Zn6Te5Se (Cm) by PBEsol -> unit cell volume 646.7 Å³, number of formula units Z 2
Zn4Al (Cmmm) by r²SCAN -> unit cell volume (10 atoms) 161.9 Å³